crystal; symmetry; theory; result
NpK3Sb2Te6; C2/m; r²SCAN+rVV10; "average Bader charge of K 0.79 e; average Bader charge of Np 1.67 e; average Bader charge of Sb 0.75 e; average Bader charge of Te -0.92 e"
Ga6La2Ba; P6/mmm; r2SCAN meta-GGA; "average Bader charge of Ba 1.20 e; average Bader charge of La 1.48 e; average Bader charge of Ga -0.69 e"
Ag2Pd4Ba; I4/mmm; r2SCAN meta-GGA; "average Bader charge of Ba 1.25 e; average Bader charge of Pd -0.31 e; average Bader charge of Ag 0.00 e"
AlPd2Ce; Pnma; r2SCAN meta-GGA; "average Bader charge of Ce 1.49 e; average Bader charge of Pd -1.44 e; average Bader charge of Al 1.40 e"
MnAlBr6; C2/m; r²SCAN+U+rVV10; "average Bader charge of Mn 1.42 e; average Bader charge of Al 2.36 e; average Bader charge of Br -0.63 e"
Ca2Ni3Zn2; C2/m; r2SCAN meta-GGA; "average Bader charge of Ca 1.30 e; average Bader charge of Ni -0.68 e; average Bader charge of Zn -0.28 e"
Al2Pd3Ti; P4/mmm; r2SCAN meta-GGA; "average Bader charge of Ti 1.31 e; average Bader charge of Pd -1.68 e; average Bader charge of Al 1.86 e"
WSe6AtCl6; P-1; r²SCAN+rVV10; "average Bader charge of W 2.30 e; average Bader charge of Se 0.09 e; average Bader charge of At 0.29 e; average Bader charge of Cl -0.52 e"
Pd5BaSi2; Immm; r2SCAN meta-GGA; "average Bader charge of Ba 1.29 e; average Bader charge of Pd -0.51 e; average Bader charge of Si 0.63 e"
Co3ZrHf2; Cmmm; r2SCAN meta-GGA; "average Bader charge of Hf 1.36 e; average Bader charge of Zr 1.38 e; average Bader charge of Co -1.37 e"
TaAc2LiS6; R-3; r2SCAN meta-GGA; "average Bader charge of Li 0.89 e; average Bader charge of Ac 2.14 e; average Bader charge of Ta 2.28 e; average Bader charge of S -1.24 e"
Au2Cs3Br; P4/mmm; r2SCAN meta-GGA; "average Bader charge of Cs 0.79 e; average Bader charge of Au -0.77 e; average Bader charge of Br -0.83 e"
Zn4Au5Sc; P4/mmm; r2SCAN meta-GGA; "average Bader charge of Sc 1.66 e; average Bader charge of Au -0.81 e; average Bader charge of Zn 0.60 e"
Ti2TaIr3; Pmma; r2SCAN meta-GGA; "average Bader charge of Ti 1.54 e; average Bader charge of Ta 1.37 e; average Bader charge of Ir -1.49 e"
SnPtSr; Pnma; r2SCAN meta-GGA; "average Bader charge of Sr 1.37 e; average Bader charge of Pt -1.51 e; average Bader charge of Sn 0.14 e"
AmK4O4; C2/m; r2SCAN meta-GGA; "average Bader charge of K 0.78 e; average Bader charge of Am 2.22 e; average Bader charge of O -1.34 e"
RhBa5Sb2; Pbam; r²SCAN+rVV10; "average Bader charge of Ba 1.12 e; average Bader charge of Rh -1.88 e; average Bader charge of Sb -1.86 e"
Ni4Cu3LaO12; Im-3; r²SCAN+U; "average Bader charge of La 2.16 e; average Bader charge of Cu 1.32 e; average Bader charge of Ni 1.47 e; average Bader charge of O -1.00 e"
BiPdMg4; C2/c; r2SCAN meta-GGA; "average Bader charge of Mg 1.40 e; average Bader charge of Pd -3.11 e; average Bader charge of Bi -2.47 e"
MoNbTa2; P4/mmm; r2SCAN meta-GGA; "average Bader charge of Ta 0.24 e; average Bader charge of Nb 0.11 e; average Bader charge of Mo -0.59 e"
Ni2AuIn; P4/mmm; r2SCAN meta-GGA; "average Bader charge of Ni 0.00 e; average Bader charge of Au -0.69 e; average Bader charge of In 0.70 e"
RuFeBa2O6; Fm-3m; r²SCAN+U; "average Bader charge of Ba 1.59 e; average Bader charge of Fe 1.92 e; average Bader charge of Ru 2.07 e; average Bader charge of O -1.19 e"
Bi2AuCs5; R-3m; r²SCAN+rVV10; "average Bader charge of Cs 0.66 e; average Bader charge of Au -0.82 e; average Bader charge of Bi -1.24 e"
Pt2SbS4; I41/a; r2SCAN meta-GGA; "average Bader charge of Pt 0.33 e; average Bader charge of Sb 1.31 e; average Bader charge of S -0.49 e"
RbSO3F; Pnma; r2SCAN meta-GGA; "average Bader charge of Rb 0.93 e; average Bader charge of S 4.02 e; average Bader charge of O -1.41 e; average Bader charge of F -0.73 e"
ZnMgAgF6; C2/c; r2SCAN meta-GGA; "average Bader charge of Ag 1.32 e; average Bader charge of Mg 1.79 e; average Bader charge of Zn 1.52 e; average Bader charge of F -0.77 e"
Y4PtPS2; P2/m; r2SCAN meta-GGA; "average Bader charge of Y 1.81 e; average Bader charge of Pt -2.09 e; average Bader charge of P -1.99 e; average Bader charge of S -1.58 e"
Y6O5F8; P21212; r2SCAN meta-GGA; "average Bader charge of Y 2.31 e; average Bader charge of O -1.43 e; average Bader charge of F -0.84 e"
HgPbLi2F8; C2/m; r2SCAN meta-GGA; "average Bader charge of Li 0.93 e; average Bader charge of Pb 2.51 e; average Bader charge of Hg 1.33 e; average Bader charge of F -0.71 e"
ZrInNaBr6; P-31c; r²SCAN+rVV10; "average Bader charge of Na 0.87 e; average Bader charge of In 0.80 e; average Bader charge of Zr 2.27 e; average Bader charge of Br -0.66 e"
Na2CaCeF8; I-4m2; r2SCAN meta-GGA; "average Bader charge of Na 0.91 e; average Bader charge of Ca 1.70 e; average Bader charge of Ce 2.66 e; average Bader charge of F -0.77 e"
Mg3Ba4H14; P-62m; r2SCAN meta-GGA; "average Bader charge of Ba 1.45 e; average Bader charge of Mg 1.66 e; average Bader charge of H -0.77 e"